DFT results

[r²SCAN] yttrium actinium sulfide (YAcS3) (Cmcm, no. 63): unit cell volume = 515.0 Å³, number of formula units Z = 4, volume per atom = 25.75 Å³
[AM05] LiTaNCl (P-6m2, no. 187): unit cell volume (8 atoms) = 109.2 Å³
[HSE] gallium aluminum phosphide (GaAl2P3) (P3m1, no. 156): unit cell volume (6 atoms) = 122.9 Å³
[r²SCAN] Li2GeWO6 (R3, no. 146): unit cell volume (hexagonal axes) = 282.9 Å³, number of formula units Z = 3
[Stillinger-Weber (force field)] HgCd3S3Se (P3m1): unit cell volume = 204.7 Å³, number of formula units Z = 1, volume per atom = 25.59 Å³
[GGA-PBE] potassium silver arsenide (K2AgAs) (Cmcm, no. 63): unit cell volume (Z = 4) = 494.6 Å³
[r²SCAN] lithium magnesium uranium selenide (Li3Mg2USe6) (C2/m, no. 12): unit cell volume = 510.7 Å³, number of atoms in the cell = 24
[GGA-PBEsol] Cu2Al2SeS3 (Pm): unit cell volume (8 atoms) = 184.1 Å³
[HSE] SrLa2Se2S2 (I212121, no. 24): unit cell volume (Z = 4) = 719.6 Å³
[HSE06+D3] Li2GaAlTe2Se2 (Pc): unit cell volume = 397.1 Å³, number of atoms in the cell = 16
[rVV10] barite (BaSO4): unit cell volume (Z = 4) = 351.1 Å³
[GGA-PBEsol] ordered In0.25Al0.75As (I-42m, no. 121): unit cell volume (16 atoms) = 385.0 Å³, volume per atom = 24.06 Å³
[PBE+D3(BJ)] Bi2O2Se (I4/mmm, no. 139): unit cell volume (Z = 2) = 187.9 Å³
[r²SCAN] zirconium telluride (Zr16Te31) (P3m1, no. 156): unit cell volume (Z = 1) = 1568 Å³
[PBE+D3] La-In compound LaIn3 (Pm-3m, no. 221): unit cell volume = 107.3 Å³, number of formula units Z = 1, volume per atom = 26.84 Å³
[r²SCAN] copper zinc gold sulfide (CuZnAuS2) (R3m, no. 160): unit cell volume (hexagonal axes, 15 atoms) = 298.2 Å³
[GGA-PBEsol] Si3Ge2Sn (P3m1, no. 156): unit cell volume (6 atoms) = 139.1 Å³
[r²SCAN] lanthanum iridium boride (LaIrB) (P42/mmc, no. 131): unit cell volume (6 atoms) = 123.5 Å³
[GGA-PBEsol] vacancy-ordered double perovskite Rb2SnCl6 (Fm-3m, no. 225): unit cell volume = 1031 Å³, number of atoms in the cell = 36
[GGA-PBEsol] In2Sn5 (R-3m): unit cell volume (hexagonal axes, Z = 3) = 549.2 Å³
[r²SCAN] magnesium mercury selenide (Mg3HgSe4) (P-43m, no. 215): unit cell volume = 215.5 Å³, number of formula units Z = 1, volume per atom = 26.94 Å³
[HSE] SnGe2C4Si (I-42m): unit cell volume = 196.8 Å³, number of formula units Z = 2
[BLYP] Os (P63/mmc): unit cell volume (2 atoms) = 29.80 Å³
[r²SCAN] reidite (ZrSiO4): unit cell volume (24 atoms) = 236.4 Å³